First-principles data

We ran AMSET without the carriers' screening of phonons (r²SCAN's bands fitted to HSE06's, with spin-orbit coupling) on SbAs3Se6 in P2_1/m and found that its polar optical phonon (POP) fraction of intrinsic electron scattering at 600 K is 93 %, its best-to-worst-axis S²σ ratio at 600 K from AMSET, at the electron concentration that maximizes the best-axis S²σ is 19.5, its maximum n-type power factor along the best axis at 600 K (AMSET) is 15.5 μW/(cm K²), its electron conductivity σn at 600 K (10¹⁹ electrons/cm³, AMSET) is 47 S/cm and its electron mobility at n = 10¹⁹ cm⁻³ and 600 K (AMSET) is 30 cm² V⁻¹ s⁻¹.